DFT results

Calculations on monoclinic wolframite ScNbO4 with DFT-PBEsol yield a mean linear thermal expansion coefficient at 300 K of 3.814 10⁻⁶/K, a mean Grüneisen parameter at 300 K of 0.723, a heat capacity at constant pressure at 300 K of 113.34 J/(mol K) and an entropy at 298.15 K of 104.40 J/(mol K).